First-principles data

When monoclinic Te in C2 is calculated with PET-OMAD-S (machine-learned potential), the cell volume V is 191.0 Å³ and the number of atoms in the cell is 6.
We ran CHGNet 0.3.0 (machine-learned potential) on GaAlSb2 in P-4m2 and found that its cell volume V is 119.3 Å³ and its number of atoms in the cell is 4.
When rutile SnO$_{2}$ in P4$_{2}$/mnm is calculated with revPBE, the volume of the unit cell (6 atoms) is 76.74 Å³ and the volume per atom is 12.79 Å³.
We ran DFT-PBEsol on rhombohedral RbIBr$_{2}$ in R$\bar{3}$m and found that its unit-cell volume (hexagonal axes, 12 atoms) is 637.2 Å³.
When orthorhombic NiCu$_{3}$ in Cmmm is calculated with DFT-PBEsol, the unit cell volume (Z = 2) is 88.89 Å³.
We ran DFT-HSE06 on BeIn2GeN4 in I-42m and found that its cell volume V (Z = 2) is 193.9 Å³ and its volume per atom is 12.12 Å³.
When trigonal Na$_{2}$Zr(PO$_{4}$)$_{2}$ in P$\bar{3}$ is calculated with DFT-r2SCAN, the volume of the unit cell is 181.7 Å³ and the number of atoms in the cell is 13.
We ran r2SCAN+rVV10 on C6H9ClN4O5 in P-1 and found that its conventional cell volume is 467.5 Å³ and its number of atoms in the cell is 50.
When tetragonal In$_{2}$SnS in I$\bar{4}$2d is calculated with DFT-HSE06, the cell volume V is 496.6 Å³ and the number of formula units Z is 4.
When La5YO9 in Cm is calculated with DFT-r2SCAN, the unit cell volume (Z = 2) is 479.1 Å³.
We ran DFT-r2SCAN on hexagonal Ta$_{2}$Ni$_{3}$Al in P6$_{3}$/mmc and found that its volume of the unit cell is 158.4 Å³ and its number of atoms in the cell is 12.
When tetragonal HfPd$_{2}$ in I4/mmm is calculated with WC, the cell volume V is 99.08 Å³ and the number of formula units Z is 2.
When monoclinic GaSb$_{3}$S$_{3}$Te$_{3}$ in Pm is calculated with rev-vdW-DF2, the volume of the unit cell is 275.2 Å³ and the number of formula units Z is 1.
We ran MACE-MPA-0 (machine-learned potential) on orthorhombic FeCo$_{6}$Ni$_{2}$ in Immm and found that its volume of the unit cell is 198.9 Å³ and its number of atoms in the cell is 18.
We ran MACE-MPA-0 (machine-learned potential) on trigonal CdMgSSe in P3m1 and found that its cell volume V is 320.8 Å³ and its number of formula units Z is 3.
We ran r2SCAN+rVV10 on herzenbergite (SnS) and found that its unit cell volume (8 atoms) is 197.0 Å³.
When Mg4Hf4Cu3AgIn4 in P-43m is calculated with DFT-PBEsol, the conventional cell volume is 298.4 Å³ and the number of atoms in the cell is 16.
We ran SevenNet-0 (machine-learned potential) on monoclinic Zn$_{2}$HfSiO$_{6}$ in P2$_{1}$/c and found that its unit cell volume (20 atoms) is 200.0 Å³.
We ran DFT-PBE on tetragonal NaLiBeCl$_{4}$ in I$\bar{4}$ and found that its unit cell volume is 361.2 Å³, its number of atoms in the cell is 14 and its volume per atom is 25.80 Å³.
When Li2PbNSb in P4/mmm is calculated with RPBE, the unit cell volume is 96.82 Å³ and the number of formula units Z is 1.
When Sr2In2O5 in C2/m is calculated with DFT-r2SCAN, the volume of the conventional unit cell is 266.4 Å³ and the number of atoms in the cell is 18.
We ran DFT-r2SCAN on triclinic RbSb(CO$_{3}$)F$_{2}$ in P1 and found that its volume of the conventional unit cell is 146.0 Å³, its number of atoms in the cell is 8 and its volume per atom is 18.25 Å³.
When orthorhombic Ni$_{2}$RuZnGa$_{2}$ in Amm2 is calculated with DFT-r2SCAN, the unit cell volume (Z = 2) is 148.9 Å³.
When orthorhombic ordered RbKCdSn$_{0.5}$Si$_{0.5}$ in Amm2 is calculated with SCAN, the conventional cell volume (16 atoms) is 591.4 Å³.